Simulation summary

* Sc₆PdAs₂Se₃ (#12): r2SCAN meta-GGA reflectance at 450 nm 33 %, reflectance at 550 nm 31 %, reflectance at 633 nm 27 %, reflectance at 650 nm 27 %
* ZrO2 (P42/nmc), interstitial Cu: HSE06 hybrid DFT (remark: further charges may be stable) ZPL of the conduction-band-to-defect transition (initial charge state +2) 3.43 eV, lattice relaxation energy for electron capture by the +2 charge state 1.55 eV, average phonon energy for electron capture in charge state +2 58 meV, Huang–Rhys factor (lower bound) for electron capture in the +2 charge state 26.6, classical barrier for nonradiative electron capture in the +2 charge state 0.57 eV, PL peak position for radiative electron capture by the +2 charge state 1.88 eV
* Ca₃Ni₃(AsO₄)₄ (#14): r2SCAN+U V/N 13 A^3/atom
* Ca₂CuAuN (#11): r2SCAN meta-GGA electronic DOS at the Fermi energy 0.48 per eV per atom
* Mg₁₀ZnIn₆ (#162): r2SCAN meta-GGA first-neighbor distance r(Mg–Zn) 2.79 Å, first-neighbor distance r(Mg–In) 2.95 Å, Mg–Mg nearest-neighbor distance 3.01 Å
* Ti₃Pd₂In₂ (#166): r2SCAN meta-GGA net magnetization 0.6 μ_B/atom
* Li₂TaVSe₄ (#187): r2SCAN meta-GGA first-neighbor distance r(V–Se) 2.56 Å, first-neighbor distance r(Ta–Se) 2.62 Å, first-neighbor distance r(Li–Se) 2.67 Å
* glassy Ta₀.₇₃Hf₀.₁₉Nb₀.₀₈Ox: r2SCAN+rVV10 (remark: a learned potential made the glass; this method failed its lab check; its conductivities tend to be low) harmonic (Allen-Feldman) thermal conductivity at 100 K 0.356 W/(m·K), harmonic (Allen-Feldman) thermal conductivity at 150 K 0.479 W/(m·K), harmonic (Allen-Feldman) thermal conductivity at 200 K 0.569 W/(m·K), harmonic (Allen-Feldman) thermal conductivity at 250 K 0.636 W/(m·K), harmonic (Allen-Feldman) thermal conductivity at 400 K 0.752 W/(m·K), harmonic (Allen-Feldman) thermal conductivity at 500 K 0.790 W/(m·K)
* ScZrPdZn (#99): r2SCAN meta-GGA ρλ along the worst axis 21.8 ×10⁻¹⁶ Ω m²
* Li2In (Cmcm): DFT (PBEsol) length of lattice vector a 4.685 Å, b lattice parameter 9.918 Å, unit-cell parameter c 4.661 Å, density 3.947 g/cm3, mean nearest-neighbour distance 2.795 Å
* sodium orthoplumbate (Na₄PbO₄) (#2), Mg atom occupying a Na lattice site (Mg_Na), most favourable growth environment for this defect, position 2i, (x, y, z) = (0.25, 0.75, 0.99): r2SCAN with HSE06 band edges (remark: further charges may be stable) formation energy (E_F = E_g/2) 0.06 eV
* Sr3As2 (P-3m1), (0001) surface, 13.5 Å film: DFT (PBEsol) mean nearest-neighbour distance 3.126 Å, distance between the top and bottom atomic planes of the slab 10.76 Å, closest atom–atom distance 3.067 Å
* YSc3S6 (P21/m): r2SCAN + spin-orbit coupling valence-band spin splitting Δ_v 0.00 meV, valence-band spin-splitting coefficient α 0.00 eV Å, conduction-band spin splitting 0.00 meV, CB spin-splitting coefficient α 0.00 eV Å
* FeNiCo₂Ge₈ (#71): HSE06 hybrid DFT compression modulus 120 GPa
* Ba₂RhPdGa₆ (#166): r2SCAN meta-GGA absorptive part of the interband relative permittivity at 3 eV 13, absorptive part of the interband relative permittivity at 5 eV 5.9
* Hf₃PtC₂ (#164): r2SCAN meta-GGA density 14.25 g/cm3, cohesive energy 7.67 eV atom⁻¹, density of states at the Fermi level 0.383 per eV per atom
* NaLi₂TiCl₆ (#1): r2SCAN+U shifted to the HSE06 gap computed offset of the absorption onset above the band gap 0.17 eV, direct optical absorption onset E_onset at 10 μm⁻¹ 4.61 eV, 589 nm absorption coefficient due to k-conserving transitions 0.00 per μm, η_max of an ideal 0.5 μm thick solar cell (direct transitions only) 1.9 %
* Fe₅Co₂ (#166): r2SCAN meta-GGA hyperbolic spectral bandwidth Δ(ħω) 0.00 eV, average interband contribution to Im(ε) in the 800–2500 nm range 26
* delafossite ScCuO₂ (#166), (112̄0) in-plane biaxial strain of +1.5%, no out-of-plane cell relaxation: rigid-ion Morse (force field) minimum optical phonon frequency ω_min at the Γ point (imaginary modes negative) 42.94 cm^-1
* Y₄As₃S (#139): r2SCAN meta-GGA Y 4d electron count per atom (filled states) 2.0, As 4s electron count per atom (filled states) 1.5, arsenic 4s band centre (filled states only, Fermi level at zero) -11.19 eV, As 4p electron count per atom (filled states) 4.0, arsenic 4p band centre (filled states only, Fermi level at zero) -3.09 eV, S 3p electron count per atom (filled states) 4.7
* orthorhombic MnAl₆, -0.75% strain applied along the [001] axis: TM DOS near E_F (about ±0.4 eV) 0.348 states/eV per atom, ΔE vs. the undeformed cell 0.467 meV/atom, axial stress under uniaxial loading (tensile positive) -1.366 GPa
* Li₂IrGa (#216): HSE06 + spin-orbit coupling intrinsic conductivity normalised by the relaxation time τ at room temperature 920 ×10¹⁸ per Ω m s, intrinsic conductivity normalised by the relaxation time τ at 600 K 920 ×10¹⁸ per Ω m s, intrinsic conductivity normalised by the relaxation time τ at 900 K 910 ×10¹⁸ per Ω m s
* Cu2Ga2SeSTe2 (C2): HSE06 hybrid DFT V/N 24 A^3/atom
* (110)-oriented W₂IrPt surface (#123), slab thickness = 9.6 Å: DFT-LDA electron work function 5.1 eV
* Ba₃IrO₆ (#12): DFT (PBEsol) E_form -2.1 eV atom⁻¹
* thallium(I) periodate (TlIO₄) (#88): r2SCAN meta-GGA m_e* in the ab plane 0.79 m_e, electron effective mass along [001] 1.0 m_e
* Li₂MgSi (#215): HSE06 hybrid DFT computed band gap 0.5 eV
* (010)-oriented BaIn₂Se₄ surface (#70), terminated by Se over 2 Ba, from the bulk band edges: HSE06 hybrid DFT VBM depth below vacuum 5.4 eV
* YCuOS (#59): r2SCAN meta-GGA first-neighbor distance r(Y–O) 2.21 Å, first-neighbor distance r(Cu–S) 2.37 Å
* barium orthotellurate (Ba₃TeO₆) (#148), at T = 600 K: r2SCAN meta-GGA frequency ω at which the normalized cumulative κ_L reaches 50% 36 cm^-1, frequency ω at which the normalized cumulative κ_L reaches 90% 106 cm^-1
* Sc4SiC2Sb (P-6m2): r2SCAN meta-GGA Si-site V_zz -9.97 ×10²¹ V/m², (V_xx − V_yy)/V_zz at the Si site 0.00, C-site V_zz 0.45 ×10²¹ V/m², (V_xx − V_yy)/V_zz at the C site 0.00, Sb-site V_zz -36.6 ×10²¹ V/m², (V_xx − V_yy)/V_zz at the Sb site 0.00
* NbMoS3 (P21/m): r2SCAN meta-GGA unscreened intraband plasma energy 2.73 eV, minimum Drude plasma frequency over polarization directions 0.79 eV, energy of the lowest-lying plasmon 22.36 eV, opaque-surface solar absorptance α_sol 59 %, visible light transmittance of a 10 nm film 38 %, hyperbolic spectral bandwidth Δ(ħω) 0.22 eV